Computed values

We ran DFT (r2SCAN) on HfZrV$_4$ [Cm] and found that its cell volume (48 atoms) is 787.2 Å³.
When PbHF3 [P21/m] is calculated with DFT (r2SCAN), the cell volume (10 atoms) is 125.1 Å³.
When MnB$_2$O$_4$ [I$\bar{4}$] is calculated with r2SCAN+U, the cell volume (14 atoms) is 122.4 Å³.
When CdSeO$_3$ (cadmium selenite) [Pnma] is calculated with DFT (PBEsol), the cell volume (Z = 4) is 270.6 Å³.
We ran PET-OMat-S (machine-learned potential) on MgTl$_2$SiSe$_4$ [I$\bar{4}$2m] and found that its cell volume (Z = 2) is 445.1 Å³ and its volume per atom is 27.82 Å³.
We ran DFT (PBE) on Sr$_4$HfZrSn$_2$O$_{12}$ [I4/m] and found that its cell volume is 563.8 Å³ and its number of atoms in the cell is 40.
We ran DFT (r2SCAN) on Ce$_3$Ta$_2$N$_6$ [I4/mmm] and found that its cell volume (Z = 2) is 322.1 Å³.
We ran CHGNet 0.3.0 (machine-learned potential) on GeSc2Te4 [I-4m2] and found that its cell volume is 407.9 Å³ and its number of atoms in the cell is 14.
When RbCOF$_3$ (rubidium trifluoromethoxide) [P2$_1$/c] is calculated with DFT (PBEsol), the cell volume is 379.3 Å³ and the number of formula units Z is 4.
When Sm2Ti2O5S2 [I4/mmm] is calculated with r2SCAN+D4, the cell volume (Z = 2) is 334.4 Å³ and the volume per atom is 15.20 Å³.
We ran MACE-MPA-0 (machine-learned potential) on BaBi$_3$ [Pm$\bar{3}$m] and found that its cell volume (Z = 1) is 138.0 Å³.
We ran r2SCAN+rVV10 on CsMnO$_2$ [Fd$\bar{3}$m] and found that its cell volume (Z = 8) is 621.4 Å³.
When Al2AsP [P-4m2] is calculated with RPBE, the cell volume is 90.34 Å³ and the number of formula units Z is 1.
We ran rigid-ion Morse (force field) on MgZn$_4$O$_5$ [P6$_3$mc] and found that its cell volume is 234.3 Å³, its number of formula units Z is 2 and its volume per atom is 11.71 Å³.
When Ag$_3$Zn$_2$In$_2$ [P$\bar{1}$] is calculated with DFT (r2SCAN), the cell volume (Z = 1) is 131.4 Å³ and the volume per atom is 18.77 Å³.
When KRb5Ag2Br4 [C2/m] is calculated with r2SCAN+SOC, the cell volume is 1018 Å³ and the number of formula units Z is 2.
When MnZnTe$_2$ [R3m] is calculated with DFT (PBEsol) (remark: not the ground state), the cell volume (hexagonal axes, Z = 3) is 350.0 Å³ and the volume per atom is 29.17 Å³.
When PbGeO4 [Pbcn] is calculated with DFT (r2SCAN), the cell volume (Z = 4) is 276.0 Å³ and the volume per atom is 11.50 Å³.
When CoMn$_2$ReO$_6$ [P$\bar{1}$] is calculated with r2SCAN+U, the cell volume (20 atoms) is 232.4 Å³.
We ran DFT (r2SCAN) on Sc$_3$MgZr$_4$ [P$\bar{1}$] and found that its cell volume (Z = 1) is 190.2 Å³ and its volume per atom is 23.78 Å³.
When BaIn$_2$BiSb [Pnma] is calculated with r2SCAN+rVV10, the cell volume (Z = 4) is 679.8 Å³.
We ran MACE-MPA-0+D3(BJ) (machine-learned potential) on Sn$_3$S$_2$Se$_4$ [C2/m] and found that its cell volume is 439.6 Å³ and its number of formula units Z is 2.
We ran rVV10 on Sn$_4$SeS$_5$ [Pm] and found that its cell volume is 245.8 Å³ and its number of atoms in the cell is 10.
When Cd$_4$S$_2$SeTe [I$\bar{4}$2m] is calculated with hybrid DFT (HSE06), the cell volume (16 atoms) is 458.5 Å³.
We ran hybrid DFT (HSE06) on K$_3$SrV$_3$O$_3$H$_9$F$_{23}$ [P3] and found that its cell volume is 639.2 Å³ and its number of formula units Z is 1.
When Y$_3$MnO$_7$ [C222$_1$] is calculated with DFT (r2SCAN), the cell volume (44 atoms) is 553.1 Å³ and the volume per atom is 12.57 Å³.
When PdF2-type cobalt fluoride is calculated with r2SCAN+U, the cell volume is 128.9 Å³ and the number of formula units Z is 4.
When Pt$_4$Au$_3$Sn [I4/mmm] is calculated with r2SCAN+rVV10, the cell volume is 262.6 Å³ and the number of atoms in the cell is 16.
We ran PET-OMAD-S+D3(BJ) (machine-learned potential) on BiSbTe$_3$ [R3m] and found that its cell volume (hexagonal axes, 15 atoms) is 458.3 Å³.
We ran DFT (r2SCAN) on SiGe [I-4m2] and found that its cell volume is 67.62 Å³ and its number of formula units Z is 2.
When Cd$_2$Ga$_2$Sn$_3$ [P$\bar{1}$] is calculated with DFT (PBEsol), the cell volume is 166.1 Å³, the number of atoms in the cell is 7 and the volume per atom is 23.73 Å³.
We ran BEEF-vdW on ZnI$_2$ (zinc iodide) [P$\bar{3}$m1] and found that its cell volume is 107.9 Å³ and its number of formula units Z is 1.